First-principles data

Na₂HgSiTe₄ in I4̄2m was studied in HSE06, where its calculated electronic band gap equals 1.1 eV.
scandium niobate in Pnc2 (no spin) was studied in r2SCAN, where its density ρ equals 4.78 g/cm3 and its cohesive energy equals 6.98 eV atom⁻¹.
Within PBEsol, rock-salt scandium antimonide is found to have a Debye temperature ΘD from the average sound velocity of 292.2 K.
Within PW91, B32 lithium aluminide (+3% uniaxial strain along [111], other dimensions held) is found to have a ρλ along the c-axis of 25.66 10⁻¹⁶ Ω m², a ΔE vs. the undeformed cell of 4.524 meV per atom and a uniaxial stress σ (positive in tension) of 3.049 GPa.
baddeleyite-type scandium oxyfluoride was studied in r2SCAN, where its effective mass of electrons equals 3.41 m₀.
Pd₅Hg₂Pb in P4/mmm was studied in r2SCAN, where its net spin moment equals 0.0 μB per atom.
w-BN in P63mc (+1.5% uniaxial strain along [11-20]) was studied in PBEsol, where its avg. transverse strain εT equals -0.146 %.
Within PBE0, gallium arsenide (+3% uniaxial strain along [001]) is found to have a calculated smallest valence-to-conduction band gap at the same k-point of 1.736 eV. Experimentally, unstrained GaAs (F-43m) has a band gap of 1.4 eV (300 K).
vanadium monoxide in C2/m was studied in r2SCAN, where its enthalpy of formation equals -2.2 eV atom⁻¹. As measured, VO (face-centred cubic, Fm-3m) has a formation enthalpy of -431.8 kJ/mol (298 K).
Within r2SCAN+U, Mn₂CrO₄ in Imma is found to have a density ρ of 4.89 g/cm3 and an energy relative to the most stable decomposition products of 23 meV per atom.
Within PBEsol, ordered Al₀.₅Ga₀.₅Sb in P4̄m2 is found to have a calculated electronic band gap of 0.4 eV.
Within r2SCAN, Tl₂PbMo₂O₈ in R3̄m is found to have a high-frequency dielectric constant of 4.45.
20 µm of 4H-BP, doped to 7e15 cm⁻³ was studied in VASP (mBJ), where its V_(BR) equals 615 V and its E-field for an electron avalanche coefficient of 10⁴ cm⁻¹ equals 1.34 MV/cm.
Within PET-MAD-S 1.6 (machine-learned potential), SrCaCd₄Sb₄ in P3̄m1 is found to have a Voigt–Reuss–Hill shear modulus of 20.98 GPa, a VRH-averaged elastic modulus E of 53.81 GPa, an elastic stiffness c11 of 78.19 GPa, an elastic stiffness c12 of 27.73 GPa, an elastic stiffness c13 of 23.46 GPa and an elastic stiffness c33 of 67.01 GPa.
AlIn5N6 in P31m was studied in PET-OMat-S+D3(BJ) (machine-learned potential), where its volume equals 15 A^3/atom.
Within PBE, ε-hafnium dihydride is found to have a density of states N(E) averaged over approximately EF ± 0.2 eV of 0.169 states/eV per atom, an average vF of 5.012 10⁵ m/s, an orientationally averaged unscreened plasma frequency of 4.057 eV, an ab-plane unscreened plasma frequency of 4.019 eV, an ωp ∥ c of 4.131 eV and a direction-averaged resistivity scaling figure of merit (ρ0λ) of 18.66 10⁻¹⁶ Ω m².
Ta₂RuPt in I4/mmm was studied in PBEsol, where its bulk modulus equals 272 GPa.
Within r2SCAN+rVV10, InPS4 in I-4 is found to have a density ρ of 3.16 g/cm3, an energy relative to the most stable decomposition products of 1 meV per atom and a cohesive energy of 3.57 eV atom⁻¹. In experiments on it, the density is 3.177 g/cm³ (tetragonal, calculated from X-ray cell).
ScNbSn in P6₃/mmc was studied in r2SCAN, where its net transport spin polarization along the majority-spin direction equals 0.0 %, its minimum directional plasma frequency equals 1.48 eV, its maximum plasma frequency over all directions equals 1.79 eV, its resistivity × mean free path (ρλ) equals 61.7 10⁻¹⁶ Ω m², its ρλ figure of merit along the optimum axis equals 57.0 10⁻¹⁶ Ω m² and its ρλ along the worst axis equals 74.0 10⁻¹⁶ Ω m².
Within r2SCAN+D3, Ir₂TeI₄ in P1̄ is found to have a volume of 31 A^3/atom.
Within r2SCAN+rVV10, a (111)-oriented surface of CsTlF₂ in Pmmn is found to have a surface energy γ of 0.3 J m-2.
Within r2SCAN, CeRhPd₂ in P4/mmm is found to have a density ρ of 11.06 g/cm3, a cohesive energy of 5.18 eV atom⁻¹ and a density of states at the Fermi level of 0.56 per eV per atom.
Within r2SCAN, Al₅InP₃As₃ in Cm (remark: doubtful) is found to have an effective mass of electrons of 0.33 m₀.
KTiF4 in P4/mmm was studied in r2SCAN+rVV10, where its net spin moment equals 0.0 μB per atom.